Computed values

DFT-r2SCAN predicts that Lu2V3Ge4 (Pnma) has a maximum local magnetic moment of 1.57 Bohr magnetons, a μ0M of 0.00 T and a spin polarization ratio at the Fermi energy (absolute value) of 0.00 %. r2SCAN+SOC gives K2TiS3 (C2/c) a S (undoped, highest-σ direction, 900 K) of 103 uV/K, a zero-doping Seebeck coefficient at 900 K in the second most conductive principal direction of 771 uV/K and a Seebeck coeff. (intrinsic, 3rd most conductive direction, 900 K) of -424 uV/K. r2SCAN+rVV10 with HSE06 band edges gives Cmcm BaCu4S3(011) on Fd-3m Ge(110) a valence band offset Ev(BaCu4S3) − Ev(Ge) of -1.05 eV and a conduction band offset Ec(BaCu4S3) − Ec(Ge) of -0.854 eV. DFT-r2SCAN predicts that Cd2Hg2ZnSe5 (Cm, #8) (under biaxial strain of +1.5% in the (001) plane) (remark: without LO-TO splitting) has a highest-frequency Γ mode without LO–TO splitting of 203 cm-1.